Calculated properties

When TaVI₆ (P-31m) is calculated with HSE06 hybrid DFT, the calculated band gap Eg is 0.8 eV.
We ran r²SCAN+rVV10 on K4SnSiS6 (P1) and found that its sulfur 3p occupation number per atom is 4.9 and its occupied S 3p band center relative to the valence band maximum is -1.45 eV.